Calculated properties

Task: estimate the r²SCAN result for α-LiUO₂(AsO₄) (No. 2).
Answer: shear modulus 22.9 GPa, Young's modulus 59.3 GPa, Poisson ratio 0.29, density 5.48 g/cm³, hydrostatic bulk modulus 40.8 GPa and universal anisotropy index 1.7

Task: estimate the r²SCAN result for Ti₄ZnC₂ (No. 63).
Answer: shear modulus 112 GPa, Young's modulus 278 GPa, Poisson ratio 0.23, density 5.15 g/cm³, hydrostatic bulk modulus 174 GPa and universal anisotropy index 0.30

Q: What does r²SCAN give for YAg(SeO₄)₂ (No. 148)?
A: The shear modulus is 14.8 GPa, the Young's modulus is 39.3 GPa, the Poisson ratio is 0.33, the density is 4.78 g/cm³, the hydrostatic bulk modulus is 37.1 GPa and the universal anisotropy index is 0.85.

Q: What does r2SCAN+rVV10 give for Li₂C₂O₂N₈·4H₂O (No. 2)?
A: The shear modulus is 12.0 GPa, the Young's modulus is 31.7 GPa, the Poisson ratio is 0.32, the density is 1.85 g/cm³, the hydrostatic bulk modulus is 24.4 GPa and the universal anisotropy index is 5.5.

Q: What does r²SCAN give for Ba3BiHf2O9 (P-3m1)?
A: The shear modulus is 88.4 GPa, the Young's modulus is 221 GPa, the Poisson ratio is 0.25, the density is 8.11 g/cm³, the hydrostatic bulk modulus is 149 GPa and the universal anisotropy index is 0.14.

Q: What does r²SCAN give for Hf2CN (R-3m)?
A: The shear modulus is 199 GPa, the Young's modulus is 477 GPa, the Poisson ratio is 0.20, the density is 13.2 g/cm³, the hydrostatic bulk modulus is 264 GPa and the universal anisotropy index is 0.03.

Q: What does r²SCAN give for AcCoC₂ (No. 76)?
A: The shear modulus is 70 GPa and the Young's modulus is 179 GPa.

Q: What does r2SCAN+rVV10 give for C₆H₆N₂OS₂ (No. 4)?
A: The shear modulus is 4.8 GPa, the Young's modulus is 13.0 GPa, the Poisson ratio is 0.34, the density is 1.64 g/cm³, the hydrostatic bulk modulus is 13.1 GPa and the universal anisotropy index is 2.9.